Simulation summary

compound; space group; observed; functional; result
Ga4Pd3SiSr2; P-4m2, tetragonal; -; DFT-r2SCAN; "hull distance 69 meV per atom; crystal binding energy relative to isolated atoms 3.84 eV atom⁻¹; density of states at the Fermi level 0.46 per eV per atom; unrenormalized Sommerfeld coefficient γ_0 10.9 mJ/(mol K²); density ρ 6.72 g cm⁻³"
BaCoPZn; P4/nmm, tetragonal; -; r²SCAN+rVV10; "hull distance 142 meV per atom; crystal binding energy relative to isolated atoms 3.69 eV atom⁻¹; density of states at the Fermi level 0.48 per eV per atom; unrenormalized Sommerfeld coefficient γ_0 4.48 mJ/(mol K²); density ρ 5.67 g cm⁻³"
CoIr2Zn; R3m; -; DFT-r2SCAN; "hull distance 36 meV per atom; crystal binding energy relative to isolated atoms 5.20 eV atom⁻¹; density of states at the Fermi level 0.64 per eV per atom; unrenormalized Sommerfeld coefficient γ_0 6.08 mJ/(mol K²); density ρ 15.83 g cm⁻³; E_form (SOC) -0.089 eV atom⁻¹"
In14Ru5Y16; P2/m, monoclinic; -; DFT-r2SCAN; "hull distance 0.0 meV per atom; crystal binding energy relative to isolated atoms 4.34 eV atom⁻¹; density of states at the Fermi level 0.58 per eV per atom; unrenormalized Sommerfeld coefficient γ_0 48.0 mJ/(mol K²); density ρ 6.80 g cm⁻³"
GdIn2Ni9; P4/mbm, tetragonal; -; DFT-r2SCAN; "hull distance 5 meV per atom; crystal binding energy relative to isolated atoms 4.43 eV atom⁻¹; density of states at the Fermi level 0.77 per eV per atom; unrenormalized Sommerfeld coefficient γ_0 21.7 mJ/(mol K²); density ρ 9.42 g cm⁻³"
Hf3Ir2Ru; Cmmm, orthorhombic; -; DFT-r2SCAN; "hull distance 80 meV per atom; crystal binding energy relative to isolated atoms 7.52 eV atom⁻¹; density of states at the Fermi level 0.58 per eV per atom; unrenormalized Sommerfeld coefficient γ_0 8.22 mJ/(mol K²); density ρ 16.4 g cm⁻³; E_form (SOC) -0.915 eV atom⁻¹"
Mg4NiPd2; R-3m; -; DFT-r2SCAN; "hull distance 83 meV per atom; crystal binding energy relative to isolated atoms 3.21 eV atom⁻¹; density of states at the Fermi level 0.43 per eV per atom; unrenormalized Sommerfeld coefficient γ_0 7.07 mJ/(mol K²); density ρ 5.11 g cm⁻³"
CaGa3Pd2; P6/mmm, hexagonal; -; DFT-r2SCAN; "hull distance 16 meV per atom; crystal binding energy relative to isolated atoms 3.83 eV atom⁻¹; density of states at the Fermi level 0.34 per eV per atom; unrenormalized Sommerfeld coefficient γ_0 4.86 mJ/(mol K²); density ρ 7.17 g cm⁻³"
CuPt6Y; P4/mmm, tetragonal; -; DFT-r2SCAN; "hull distance 35 meV per atom; crystal binding energy relative to isolated atoms 5.83 eV atom⁻¹; density of states at the Fermi level 0.97 per eV per atom; unrenormalized Sommerfeld coefficient γ_0 18.32 mJ/(mol K²); density ρ 17.32 g cm⁻³; E_form (SOC) -0.534 eV atom⁻¹"
NiRhIr; C2/m; -; DFT-r2SCAN; "hull distance 49 meV per atom; crystal binding energy relative to isolated atoms 5.71 eV atom⁻¹; density of states at the Fermi level 1.30 per eV per atom; unrenormalized Sommerfeld coefficient γ_0 9.21 mJ/(mol K²); density ρ 15.11 g cm⁻³; E_form (SOC) 0.017 eV atom⁻¹"
B6Nd; Pm-3m, cubic; density = 4.93 g/cm³ (cubic, 298 K); DFT-r2SCAN; "hull distance 0.0 meV per atom; density of states at the Fermi level 0.10 per eV per atom; unrenormalized Sommerfeld coefficient γ_0 1.68 mJ/(mol K²); density ρ 4.93 g cm⁻³"
AuCa4Pd; C2/c, monoclinic; -; DFT-r2SCAN; "hull distance 18 meV per atom; crystal binding energy relative to isolated atoms 3.22 eV atom⁻¹; density of states at the Fermi level 0.53 per eV per atom; unrenormalized Sommerfeld coefficient γ_0 7.50 mJ/(mol K²); density ρ 4.37 g cm⁻³; E_form (SOC) -0.583 eV atom⁻¹"